compound; symmetry; case; functional; remark; result; measured
Pt2S3; C2/m; B substituting for S (site 3 of 3), 1 in 18; r2SCAN meta-GGA; -; average DOS within approximately ±0.4 eV of the Fermi level 0.191 states/eV per atom; -
Hg0.3125Zn0.6875Se/Cd0.4375Mg0.5625S, (001) orientation, at the in-plane lattice constant of InP; -; -; HSE06 with spin–orbit coupling; -; "CBM of the second layer relative to the first layer 0.782 eV; VBM of the first layer relative to the second layer 1.143 eV; computed band gap of the first layer 1.212 eV; computed band gap of the second layer 3.137 eV"; -
InAlS2; C2/m; -; r2SCAN+rVV10; -; "hole effective mass at 2° from the normal to the bc plane 0.21 m_e; m_h* (2° from c) 0.38 m_e; m*_h,b 1.7 m_e"; -
Cu2MgSiSeS3; Cm; electron transport; HSE06 with spin–orbit coupling; -; "thermopower at 900 K for a doping level of 1e+18 cm⁻³ -495 μV K⁻¹; thermopower at 900 K for a doping level of 1e+19 cm⁻³ -304 μV K⁻¹; thermopower at 900 K for a doping level of 1e+20 cm⁻³ -165 μV K⁻¹; thermopower at 900 K for a doping level of 1e+21 cm⁻³ -122 μV K⁻¹"; -
lanthanum scandate; R-3; -; DFT (PBEsol); without LO-TO splitting; highest Γ-point phonon frequency 586 1/cm; -
Mg2Be6Te3Se5; P1; -; HSE06 with spin-orbit coupling where it matters, averaged at 300 K, over all directions; -; ⟨m_h*⟩ (HSE06) 0.63 m_e; -
bismuth oxytelluride; I4/mmm; -; r2SCAN meta-GGA; -; "G_H 35.42 GPa; Hill Young's modulus E_H 92.58 GPa; elastic tensor component C11 152.5 GPa; elastic tensor component C12 68.27 GPa; elastic tensor component C13 46.69 GPa; elastic tensor component C33 108.5 GPa"; -
Ca3In2As4; C2/m; -; PET-OMat-S (machine-learned potential); -; cell volume per atom 26.2 A^3/atom; -
6H-silicon carbide; -; p-type transport; HSE06 with spin–orbit coupling; -; peak thermoelectric power factor per relaxation time at 300 K 12 ×10¹⁰ W/(m K² s); -
CaMg2Bi2; P-3m1; (10-10) surface, ending in half a plane of Ca over MgBi; r2SCAN+rVV10; -; specific surface energy 0.78 J m-2; -
CeGdO3F; Cmme; -; r2SCAN meta-GGA; -; bulk modulus B_0 165 GPa; -
NiVO4; C2/m; -; HSE06 hybrid DFT; -; computed smallest valence-to-conduction band separation at the same k-point 1.63 eV; -
MgCdPb2P4; I-4; -; DFT (PBEsol); -; wavenumber of the lowest-lying optical phonon at the Brillouin zone centre (negative if imaginary) 51.57 1/cm; -
SrAgIn11; C2/m; -; r2SCAN meta-GGA; -; resistivity × MFP, worst axis 19.6 ×10⁻¹⁶ Ω m²; -
GaAlS3; R32; Sb_S (site 1 of 2), 1/24 substitution; HSE06 hybrid DFT; -; "a 6.171 Å; c 16.50 Å; ⟨d⟩ from the doped site to its 4 NNs 2.669 Å; change in average atomic volume 2.758 %"; -
LaSi2 on AlN (0001); -; -; r2SCAN with HSE06 band edges; this method failed its lab check; "electron barrier height 1.90 eV; hole barrier height 3.71 eV"; -
Co2Al4O9; P-3c1; start: r²SCAN; G0W0@r2SCAN; -; "smallest direct quasiparticle gap from G0W0 on top of r2SCAN 3.50 eV; lowest direct bandgap relative to the fundamental bandgap (one-shot GW from r2SCAN) 0.00 eV"; -
BaSrSiO4(101); P2_1/m; -; r2SCAN+rVV10; -; specific surface energy 0.77 J m-2; -
Ca2P2O7·2H2O; P-1; -; r2SCAN meta-GGA; -; "modulus of rigidity (G) 29.2 GPa; Young modulus 73.3 GPa; negative ratio of transverse to axial strain 0.26; ρ_calc 2.58 g cm⁻³; bulk modulus (K) 48.5 GPa; A^U 0.71"; density = 2.51 g/cm³ (triclinic)
Sc2Ni4AlSi3; P-4m2; -; r2SCAN meta-GGA; -; "hyperbolic bandwidth 0.00 eV; ⟨ε_2^inter⟩ (800–2500 nm) 29"; -
OsRuFe2P8; C2/m; uniaxial ε_[001] = +2%, ε_⊥ = 0; HSE06 hybrid DFT; -; wavenumber of the lowest-lying optical phonon at the Brillouin zone centre (negative if imaginary) 122.7 1/cm; -
Sr2CaBN3; P4/mmm; -; r2SCAN meta-GGA; -; "phonon free energy F_ph(50 K) 66 meV/atom; phonon free energy F_ph(100 K) 64 meV/atom; phonon free energy F_ph(200 K) 51 meV/atom; phonon free energy F_ph(298 K) 30 meV/atom; phonon free energy F_ph(600 K) -72 meV/atom; phonon free energy F_ph(1000 K) -262 meV/atom"; -
Sn2TeSe6; C2/m; H_i, at the defect's most favorable μ limit; r2SCAN+rVV10 with HSE06 band edges; -; "charge-state +1 formation energy (E_F at the VB maximum) 0.86 eV; charge-state 0 formation energy (E_F at the VB maximum) 1.44 eV; charge-state -1 formation energy (E_F at the VB maximum) 2.44 eV"; -
RbKSeS; P3m1; -; r2SCAN+rVV10; -; "mean Bader charge on rubidium atoms 0.80 e; mean Bader charge on potassium atoms 0.80 e; mean Bader charge on selenium atoms -0.69 e; mean Bader charge on sulfur atoms -0.90 e"; -
Ca3Pd4; R-3; -; r2SCAN meta-GGA; -; "absorptive part of the interband relative permittivity at 0.5 eV 72; absorptive part of the interband relative permittivity at 0.75 eV 42; absorptive part of the interband relative permittivity at 1 eV 25; absorptive part of the interband relative permittivity at 1.25 eV 19; absorptive part of the interband relative permittivity at 1.5 eV 15; absorptive part of the interband relative permittivity at 2 eV 8.4"; -
CaMg4SnBi2; R-3m; (0001) surface; r2SCAN meta-GGA; -; specific surface energy 0.54 J m-2; -
MnPd7; Cmmm; -; r2SCAN meta-GGA; -; "second-order elastic constant C44 89.1 GPa; second-order elastic constant C55 87.1 GPa; second-order elastic constant C66 38.6 GPa"; -
rhombohedral bismuth telluride; -; I_Te, on the 6c site with fractional coordinates (0, 0, 0.21); HSE06 hybrid DFT; further charges may be stable; "(1+/0) donor level above the valence band 0.87 eV; (1+/0) donor level below the conduction band 0.00 eV"; -
CaAs2O6; P6_3/mcm; -; r2SCAN meta-GGA; -; VB1–VB2 splitting 0.01 eV; -
Pb2CuCl6; P2_1/c; -; r2SCAN+U+rVV10; -; E_form -1.17 eV atom⁻¹; -
VRu3P2; Pmc2_1; -; r2SCAN meta-GGA; -; "Bader volume averaged over V sites 9.8 Å3; Bader volume averaged over Ru sites 14.4 Å3; Bader volume averaged over P sites 12.9 Å3"; -
rocksalt indium monotelluride; -; -; r2SCAN+rVV10; -; "mean Bader charge on indium atoms 0.67 e; mean Bader charge on tellurium atoms -0.67 e"; -